Computed values

1. ordered AgIn$_{0.5}$Ga$_{0.5}$Se$_2$ [I$\bar{4}$], point defect In$_{Ga}$, in the growth that favours it most: r²SCAN+rVV10 with HSE06 band edges formation energy with Fermi level at valence band top (charge 0) 0.06 eV
2. IrS2 [Pnma], Br on S's site, site 4c at 0.49 0.25 0.72, in the growth that favours it most: r²SCAN with HSE06 band edges (remark: further charges may be stable) formation energy with Fermi level at valence band top (charge +1) 0.64 eV, formation energy with Fermi level at valence band top (charge 0) 1.72 eV
3. Ag2CdGeTe2Se2 [C2], Sb on Ge's site, in the growth that favours it most: r²SCAN+rVV10 with HSE06 band edges formation energy with Fermi level at valence band top (charge +1) 0.64 eV, formation energy with Fermi level at valence band top (charge 0) 1.13 eV, formation energy with Fermi level at valence band top (charge -1) 1.97 eV
4. sodium zinc orthophosphate (NaZnPO$_4$) [P2$_1$/c], point defect Zn$_{i}$, in the growth that favours it most: r²SCAN with HSE06 band edges (remark: further charges may be stable) formation energy with Fermi level at valence band top (charge +1) -1.23 eV, formation energy with Fermi level at valence band top (charge 0) 2.15 eV
5. SrMgB$_2$O$_5$ [P2$_1$/c], point defect F$_{O}$, site 4e at 0.13 0.18 0.88, in the growth that favours it most: r²SCAN with HSE06 band edges formation energy with Fermi level at valence band top (charge +1) -2.41 eV, formation energy with Fermi level at valence band top (charge 0) 2.84 eV, formation energy with Fermi level at valence band top (charge -1) 6.94 eV
6. ordered PbZr$_{0.75}$Ti$_{0.25}$O$_3$ [P1], point defect V$_{Pb}$, site 1a at 0.24 0.5 0.74, in the growth that favours it most: r²SCAN with HSE06 band edges (remark: further charges may be stable) formation energy with Fermi level at valence band top (charge -2) 4.00 eV
7. Mg3MoN4 [Pmn21], Fe on Mg's site, site 4b at 0.25 0.33 0.5, in equilibrium with the phases into which the crystal would decompose: r²SCAN with HSE06 band edges formation energy with Fermi level at valence band top (charge 0) 1.74 eV, formation energy with Fermi level at valence band top (charge -1) 5.49 eV
8. lanthanum monosilicate (La$_2$SiO$_5$) [C2/c], point defect N$_{O}$, site 8f at 0.12 0.22 0.31, in the growth that favours it most: r²SCAN with HSE06 band edges formation energy with Fermi level at valence band top (charge 0) 2.20 eV, formation energy with Fermi level at valence band top (charge -1) 4.42 eV
9. AgCu$_2$PS$_4$ [Pmn2$_1$], point defect Zn$_{Cu}$, in the growth that favours it most: r²SCAN with HSE06 band edges formation energy with Fermi level at valence band top (charge +1) -0.06 eV, formation energy with Fermi level at valence band top (charge -1) 3.72 eV
10. SrCaNF [R3m], point defect V$_{F}$, in the growth that favours it most: r²SCAN with HSE06 band edges formation energy with Fermi level at valence band top (charge +1) -1.04 eV, formation energy with Fermi level at valence band top (charge -1) 2.53 eV
11. Pb5O4(SO4) [P21/c], Cl on O's site, site 4e at 0.14 0.67 0.21, in the growth that favours it most: r²SCAN with HSE06 band edges (remark: further charges may be stable) formation energy with Fermi level at valence band top (charge +1) -1.33 eV, formation energy with Fermi level at valence band top (charge 0) 1.68 eV
12. orthorhombic scandium tungstate, point defect Cl$_{O}$, site 8d at 0.17 0.36 0.2, in the growth that favours it most: r²SCAN with HSE06 band edges formation energy with Fermi level at valence band top (charge +1) -2.21 eV, formation energy with Fermi level at valence band top (charge 0) 1.92 eV, formation energy with Fermi level at valence band top (charge -1) 7.08 eV